Calculated properties

Crystal & Space group & Case & Functional & ΔE$_{f}$ [eV per atom] & measured \\
\hline
vanadium(IV) oxide sulfate & #9 & - & r²SCAN+U & -1.92 & VO(SO4) (phase not stated): formation enthalpy = -1309 kJ/mol, or -1.938 eV/atom (298 K) \\
CaMgCdP2 & P3m1 & - & HSE & -0.88 & - \\
Cs$_{4}$BeN$_{2}$ & #166 & ISPIN = 1 & r²SCAN+rVV10 & -0.11 & - \\
PtCaH2 & P4/mmm, No. 123 & - & GGA-PBEsol & -0.68 & - \\
behoite (beryllium hydroxide) & - & - & r²SCAN & -1.83 & formation enthalpy = -904 kJ/mol (298 K) \\
CsTi$_{2}$Sb$_{2}$H & #123 & - & r²SCAN+rVV10 & -0.58 & - \\
CsGaTe$_{3}$ & #14 & - & r²SCAN+rVV10 & -0.71 & - \\
BaRu$_{3}$C & #221 & - & r²SCAN & 0.62 & - \\